Simulation summary

Calculations on WTe2 [P-6m2] ((0001) plane strained biaxially by -1.5%) with TASK yield a harmonic mean of the directional hole effective masses of 0.600 mₑ.

With DFT (r2SCAN), we obtain for Ti2Co5AlB2 [P4/mbm] a N_3d(EF) of Ti in states/(eV·Ti atom) of 0.66, a N_3d(EF) of Co in states/(eV·Co atom) of 0.40, a N_3p(EF) of Al in states/(eV·Al atom) of 0.12 and a N_2p(EF) of B in states/(eV·B atom) of 0.10.

Calculations on InCu3 [I4/mmm] with DFT (r2SCAN) yield a R at λ = 450 nm of 55 %, a R at λ = 550 nm of 53 %, a R at λ = 633 nm of 70 % and a R at λ = 650 nm of 75 %.

Calculations on a (20-1)-oriented surface of C12H8FeN10 [C2/m] (H-terminated, with H (out of NH), C, C (out of CH), H, a half layer of C, C, H (out of CH), N, N, N (out of NH), 2 C, 2 N and Fe beneath) with r2SCAN+rVV10 yield a lowest empty surface level below the bottom of the conduction band of 0.27 eV and an isotropic surface stress f (tensile positive) of -0.1 N/m.

Calculations on hole transport in ordered Mg0.5Hg0.5S [Cm] with HSE06 + spin-orbit coupling yield a Seebeck coefficient S at T = 300 K and doping concentration 1e+18 cm⁻³ of 536 uV/K, a Seebeck coefficient S at T = 300 K and doping concentration 1e+19 cm⁻³ of 340 uV/K, a Seebeck coefficient S at T = 300 K and doping concentration 1e+20 cm⁻³ of 160 uV/K and a Seebeck coefficient S at T = 300 K and doping concentration 1e+21 cm⁻³ of 66 uV/K.

With DFT (r2SCAN), we obtain for RhCoYGe2 [I-4m2] a Ge 4s orbital occupancy per atom of 1.3, a germanium 4s band centre (filled states only, Fermi level at zero) of -9.50 eV, a Ge 4p orbital occupancy per atom of 3.0 and a germanium 4p band centre (filled states only, Fermi level at zero) of -3.67 eV.

With r2SCAN+U, we obtain for SnCr2PoO8 [Cmmm] a V/N of 11 Å3/atom.

Calculations on CrLiSe2 [R-3m] with DFT (r2SCAN) yield a harmonic mean of the directional hole effective masses of 0.789 mₑ and a maximum site-projected spin moment of 3.156 μB.